First-principles data

Formula & Symmetry & Theory & Result & measured \\
\hline
K3NaAg2Sb2 & Pm & r²SCAN+rVV10 & energy above hull 15 meV/atom; cohesive energy 2.43 eV/atom; density 3.95 g/cm³; formation energy with spin-orbit coupling -0.451 eV/atom & - \\
C8H12N12 & P21/c & r²SCAN+rVV10 & energy above hull 395 meV/atom; cohesive energy 4.42 eV/atom; density 1.51 g/cm³ & - \\
PuP$_{2}$H$_{8}$Cl$_{6}$ & Fm$\bar{3}$m & r²SCAN+rVV10 & energy above hull 24 meV/atom; cohesive energy 3.06 eV/atom; density 2.90 g/cm³; formation energy with spin-orbit coupling -0.861 eV/atom & - \\
Rb2Na2BaSb2 & R-3m & r²SCAN+rVV10 & energy above hull 24 meV/atom; cohesive energy 2.43 eV/atom; density 3.83 g/cm³; formation energy with spin-orbit coupling -0.751 eV/atom & - \\
Tl2MnBrCl3 & Immm & r²SCAN+U+rVV10 & energy above hull 64 meV/atom; density 5.28 g/cm³; formation energy with spin-orbit coupling -1.211 eV/atom & - \\
Cu5MnF12 & C2/m & r²SCAN+U & energy above hull 9 meV/atom; density 4.78 g/cm³ & - \\
Sr2Ru3O10 & P-1 & r2SCAN & energy above hull 47 meV/atom; cohesive energy 5.07 eV/atom; density 5.75 g/cm³ & - \\
C19H10O3 & P-1 & r²SCAN+rVV10 & energy above hull 233 meV/atom; cohesive energy 5.68 eV/atom; density 1.59 g/cm³ & - \\
K$_{2}$SnS$_{2}$O$_{8}$ & R$\bar{3}$m & r2SCAN & energy above hull 38 meV/atom; cohesive energy 4.36 eV/atom; density 3.61 g/cm³; formation energy with spin-orbit coupling -1.777 eV/atom & - \\
VPuTlO$_{6}$ & C2 & r²SCAN+U & energy above hull 90 meV/atom; density 6.00 g/cm³ & - \\
C12H14N2O2S & P21 & r²SCAN+rVV10 & energy above hull 193 meV/atom; cohesive energy 4.80 eV/atom; density 1.51 g/cm³ & - \\
AlLiF$_{4}$ & C2/c & r2SCAN & energy above hull 13 meV/atom; cohesive energy 5.09 eV/atom; density 2.59 g/cm³ & - \\
MgP$_{2}$O$_{6}$ & C2/c & r2SCAN & energy above hull 0.0 meV/atom; cohesive energy 5.43 eV/atom; density 2.98 g/cm³ & MgP2O6 (amorphous): density = 2.43 g/cm³ (melt-quenched glass) \\
Na3MnCr3O8 & R-3m & r²SCAN+U & energy above hull 0.0 meV/atom; density 4.21 g/cm³ & - \\
C$_{12}$H$_{17}$NOZn & P$\bar{1}$ & r²SCAN+rVV10 & energy above hull 166 meV/atom; cohesive energy 4.55 eV/atom; density 1.53 g/cm³ & - \\
NbMnLaBaO$_{6}$ & P1 & r²SCAN+U & energy above hull 21 meV/atom; density 6.31 g/cm³ & - \\
Mg$_{2}$Sr$_{2}$GeSi & P$\bar{6}$m2 & r2SCAN & energy above hull 74 meV/atom; cohesive energy 3.08 eV/atom; density 3.33 g/cm³ & - \\
PtBiO$_{3}$ & P2$_{1}$/m & r2SCAN & energy above hull 54 meV/atom; cohesive energy 4.22 eV/atom; density 11.4 g/cm³; formation energy with spin-orbit coupling -0.840 eV/atom & - \\
FeK$_{4}$O$_{4}$ & P$\bar{1}$ & r²SCAN+U & energy above hull 0.0 meV/atom; density 2.78 g/cm³ & - \\
ordered Cs$_{0.5}$Li$_{0.5}$Cl & P4/nmm & r²SCAN+rVV10 & energy above hull 3 meV/atom; cohesive energy 3.49 eV/atom; density 3.16 g/cm³ & - \\
CuAgSO$_{4}$ & I$\bar{4}$ & r2SCAN & energy above hull 104 meV/atom; cohesive energy 3.95 eV/atom; density 4.76 g/cm³ & - \\
AcCoSbO6 & C2 & r²SCAN+U & energy above hull 31 meV/atom; density 6.83 g/cm³; formation energy with spin-orbit coupling -2.100 eV/atom & - \\
CaKRb$_{2}$F$_{5}$ & P4/mmm & r2SCAN & energy above hull 36 meV/atom; cohesive energy 4.30 eV/atom; density 3.15 g/cm³ & - \\
Cs2PaBr5F & I4mm & r²SCAN+rVV10 & energy above hull 39 meV/atom; cohesive energy 4.10 eV/atom; density 4.64 g/cm³; formation energy with spin-orbit coupling -2.238 eV/atom & - \\